Simulation summary

PET-OMat-S (machine-learned potential) run on VNbSi2 (R-3m) finished: unit cell volume (hexagonal axes) = 190.3 Å³, number of atoms in the cell = 12
DFT (PBE) run on Ba2LuBiO6 (C2/m) finished: unit cell volume = 318.6 Å³, number of atoms in the cell = 20
r2SCAN+rVV10 run on BaIr2Pd (R3m) finished: unit-cell volume (hexagonal axes) = 274.6 Å³, number of atoms in the cell = 12
PET-OMat-S (machine-learned potential) run on HfSi5C3Ge3 (Pm) finished: unit cell volume = 187.2 Å³, number of formula units Z = 1
r2SCAN meta-GGA run on Ru3AgCu2 (P3m1) finished: unit cell volume = 82.22 Å³, number of formula units Z = 1
HSE06 hybrid DFT run on In3S4 (Fd-3m) finished: unit-cell volume = 1348 Å³, number of formula units Z = 8, volume per atom = 24.07 Å³
GFN1-xTB (tight binding) run on Ge5Si3 (Pm) finished: volume of the unit cell (8 atoms) = 187.5 Å³, volume per atom = 23.43 Å³
rMS-RPBEl run on Ta (Im-3m) finished: unit cell volume = 35.60 Å³, number of atoms in the cell = 2, volume per atom = 17.80 Å³
r2SCAN+rVV10 run on Ca2MnI6 (R-3) finished: unit-cell volume (hexagonal axes) = 1024 Å³, number of formula units Z = 3
DFT-LDA run on Ru (Fmm2) finished: cell volume (12 atoms) = 159.2 Å³
r2SCAN+rVV10 run on Be2GeSiAs4 (I-4) finished: unit cell volume = 306.9 Å³, number of atoms in the cell = 16
r2SCAN meta-GGA run on Pd3Cd2 (I4/mmm) finished: unit cell volume (10 atoms) = 165.0 Å³
r2SCAN meta-GGA run on Eu2ZnCoO2Se2 (P3m1) finished: cell volume V = 154.0 Å³, number of formula units Z = 1
r2SCAN meta-GGA run on Cs2Se3 (Cmc21) finished: volume of the conventional unit cell (20 atoms) = 778.4 Å³
r2SCAN meta-GGA run on Nb2PtAl3 (Cmmm) finished: cell volume (Z = 2) = 190.8 Å³
DFT (PBEsol) run on 2H-InAs finished: cell volume (Z = 2) = 113.0 Å³, volume per atom = 28.25 Å³
DFT (PBEsol) run on SrY9Ga2S8 (P2/m) finished: unit-cell volume = 869.6 Å³, number of formula units Z = 2, volume per atom = 21.74 Å³
PET-MAD-S 1.6 (machine-learned potential) run on CdPb4SSe4 (I4/m) finished: unit-cell volume = 554.9 Å³, number of formula units Z = 2
rev-vdW-DF2 run on MgCdO2 (R-3m) finished: unit cell volume (hexagonal axes) = 136.5 Å³, number of formula units Z = 3
DFT-LDA run on CsTiSSe (Pmm2) finished: unit cell volume = 124.4 Å³, number of atoms in the cell = 4, volume per atom = 31.10 Å³
DFT (PBEsol) run on Al4NiZn3 (P4/mmm) finished: volume of the conventional unit cell (Z = 1) = 115.6 Å³
PBE+U run on Co3InAlO6 (Cm) finished: unit cell volume (22 atoms) = 260.3 Å³, volume per atom = 11.83 Å³
r2SCAN+rVV10 run on Ga4AsP3 (Amm2) finished: cell volume = 330.6 Å³, number of atoms in the cell = 16, volume per atom = 20.66 Å³
r2SCAN meta-GGA run on NiIr (P4/mmm) finished: unit cell volume (2 atoms) = 24.92 Å³, volume per atom = 12.46 Å³